Computed values

r2SCAN shifted to the HSE06 gap + spin-orbit coupling gives tetragonal AgInGeTe4 (I-4, No. 82) a computed onset above band gap of 0.18 eV, an onset of direct absorption at 10 per μm of 1.78 eV, a direct absorption at 589 nm of 28 per μm and an efficiency of an ideal solar cell 0.5 μm thick by direct absorption of 27.8 %.

r2SCAN+U shifted to the HSE06 gap predicts that triclinic ZnFeSn2O6 (P1, No. 1) has a computed onset above band gap of 1.96 eV, an onset of direct absorption at 10 per μm of 4.17 eV, a direct absorption at 589 nm of 0.24 per μm and an efficiency of an ideal solar cell 0.5 μm thick by direct absorption of 7.3 %.

r2SCAN+rVV10 shifted to the HSE06 gap gives orthorhombic Cs2KAlAs2 (Ibam, No. 72) a computed onset above band gap of 0.41 eV, an onset of direct absorption at 10 per μm of 2.46 eV, a direct absorption at 589 nm of 3.4 per μm and an efficiency of an ideal solar cell 0.5 μm thick by direct absorption of 17.6 %.

r2SCAN shifted to the HSE06 gap gives tetragonal SnRuSbO6 (P42nm, No. 102) a computed onset above band gap of 0.46 eV, an onset of direct absorption at 10 per μm of 3.22 eV, a direct absorption at 589 nm of 1.9 per μm and an efficiency of an ideal solar cell 0.5 μm thick by direct absorption of 18.8 %.

r2SCAN shifted to the HSE06 gap + spin-orbit coupling gives tetragonal Sr3PbTe4 (P4/mmm, No. 123) a computed onset above band gap of 0.00 eV, an onset of direct absorption at 10 per μm of 1.68 eV, a direct absorption at 589 nm of 47 per μm and an efficiency of an ideal solar cell 0.5 μm thick by direct absorption of 33.2 %.

r2SCAN shifted to the HSE06 gap gives kesterite Cu2BeSnSe4 a computed onset above band gap of 0.03 eV, an onset of direct absorption at 10 per μm of 1.93 eV, a direct absorption at 589 nm of 24 per μm and an efficiency of an ideal solar cell 0.5 μm thick by direct absorption of 31.9 %.

r2SCAN shifted to the HSE06 gap gives monoclinic Rb2Cu2US4 (C2/m, No. 12) a computed onset above band gap of 0.42 eV, an onset of direct absorption at 10 per μm of 2.63 eV, a direct absorption at 589 nm of 0.00 per μm and an efficiency of an ideal solar cell 0.5 μm thick by direct absorption of 11.0 %.

r2SCAN shifted to the HSE06 gap predicts that orthorhombic Ba4AlIr2O10 (Cmc21, No. 36) has a computed onset above band gap of 0.02 eV, an onset of direct absorption at 10 per μm of 1.32 eV and an efficiency of an ideal solar cell 0.5 μm thick by direct absorption of 32.4 %.

r2SCAN+U+rVV10 shifted to the HSE06 gap predicts that rhombohedral FeSnF6·6H2O (R-3, No. 148) has a computed onset above band gap of 3.22 eV, an onset of direct absorption at 10 per μm of 7.86 eV, a direct absorption at 589 nm of 0.00 per μm and an efficiency of an ideal solar cell 0.5 μm thick by direct absorption of 0.7 %.

r2SCAN shifted to the HSE06 gap predicts that monoclinic BaBiO3 (C2/m) has a computed onset above band gap of 1.09 eV, an onset of direct absorption at 10 per μm of 1.79 eV, a direct absorption at 589 nm of 56 per μm and an efficiency of an ideal solar cell 0.5 μm thick by direct absorption of 7.1 %.

r2SCAN+U shifted to the HSE06 gap gives perovskite FeTiO3 (Pnma) a computed onset above band gap of 0.10 eV, an onset of direct absorption at 10 per μm of 3.41 eV, a direct absorption at 589 nm of 1.2 per μm and an efficiency of an ideal solar cell 0.5 μm thick by direct absorption of 19.6 %.

r2SCAN shifted to the HSE06 gap gives orthorhombic Ba2NbO3N (Immm, No. 71) a computed onset above band gap of 0.01 eV, an onset of direct absorption at 10 per μm of 3.30 eV, a direct absorption at 589 nm of 1.4 per μm and an efficiency of an ideal solar cell 0.5 μm thick by direct absorption of 28.4 %.